DFT results

Within DFT-r2SCAN, a neutral Ce vacancy in Ce2N2Se [P-3m1] (Ce-rich) is found to have a change of net moment of 0.0 μB.